DFT results

- ZrRh3(111) [Pm-3m]/molybdenum ditelluride (0001) [P63/mmc]: r2SCAN+rVV10 (remark: this method failed a lab check: work of separation) work per unit area to separate the interface into two free surfaces 1.66 J/m^2
- Re(0001) on Ta-ended Ta2N(10−11) (ε-Fe2N structure): r2SCAN+rVV10 reversible work per unit area to separate the interface into two free surfaces 5.14 J/m^2, effective work of adhesion min(W_sep, 2γ_metal) 5.14 J/m^2, wetting angle θ 53 deg, separation between the metal and substrate slabs 1.74 Å